With r2SCAN+rVV10, we obtain for Mg₃AsP (P2₁/m) (remark: without LO-TO splitting) a highest zone-center phonon of 427 cm-1.

With DFT-r2SCAN, we obtain for Sr₂YTaO₆ (I4/m) (remark: has imaginary modes; without LO-TO splitting) a highest zone-center phonon of 824 cm-1.

Calculations on InGa2Al2Sb5 (I-4m2) with DFT-r2SCAN (remark: without LO-TO splitting) yield a highest zone-center phonon of 333 cm-1.

Calculations on Sr₃AcMn₂O₈ (Amm2) with r2SCAN+U (remark: without LO-TO splitting) yield a highest zone-center phonon of 571 cm-1.

Calculations on Mg₃ZrPt₂ (Pmc2₁) with DFT-PBEsol (remark: without LO-TO splitting) yield a highest zone-center phonon of 311 cm-1.

With rVV10, we obtain for BI3 (P63/m) (at 4 GPa) (remark: without LO-TO splitting) a highest zone-center phonon of 673 cm-1.

With AM05, we obtain for L12 TiPd₃ (+1.5% (111) biaxial strain) (remark: without LO-TO splitting) a highest zone-center phonon of 216 cm-1.

With r2SCAN+U, we obtain for Ba₂MnCrO₆ (C2/m) (remark: without LO-TO splitting) a highest zone-center phonon of 677 cm-1.

With DFT-r2SCAN, we obtain for Nb9O21(PO4) (I-4) (remark: has imaginary modes; without LO-TO splitting) a highest zone-center phonon of 1083 cm-1.

Calculations on Y₂ZrC₃ (P3̄m1) with MACE-MPA-0 (machine-learned potential) (remark: without LO-TO splitting) yield a highest zone-center phonon of 481 cm-1.

Calculations on BaRh3B2 (P6/mmm) (-1% biaxial strain in the (0001) plane) with DFT-PBEsol (remark: without LO-TO splitting) yield a highest zone-center phonon of 555 cm-1.

Calculations on Pb5SnTe6 (C2/m) with PET-MAD-S 1.6 (machine-learned potential) (remark: without LO-TO splitting) yield a highest zone-center phonon of 107 cm-1.